Q: What does r2SCAN+U give for Ca2Cr2O7 [P-1]?
A: The mean Ca Bader volume is 11.9 Å^3, the mean Cr Bader volume is 7.3 Å^3 and the mean O Bader volume is 14.7 Å^3.

Q: What does r2SCAN+rVV10 give for Li2PaI8 [C2/m]?
A: The Vzz(Li) is -0.13 ×10²¹ V/m², the asymmetry parameter of the electric field gradient at Li is 0.59, the Li NQCC (absolute value) is 0.129 MHz and the highest-frequency Li NQR line is 0.068 MHz.

Q: What does r2SCAN shifted to the HSE06 gap give for dysprosium tantalum oxide (Dy₃TaO₇) [C222₁] (remark: 4f levels left out)?
A: The absorption threshold for vertical transitions at α = 1 μm⁻¹ is 5.48 eV, the calculated blueshift of the absorption onset from the bandgap is 0.37 eV, the absorption threshold for vertical transitions at α = 10 μm⁻¹ is 6.03 eV, the α at 589 nm (direct transitions only) is 0.00 per μm and the ideal solar cell efficiency for a 0.5 μm thick absorber with direct absorption only is 0.0 %.

Task: estimate the r2SCAN result for ScPtGe [P-62m].
Answer: electronic DOS at the Fermi energy 0.27 per eV per atom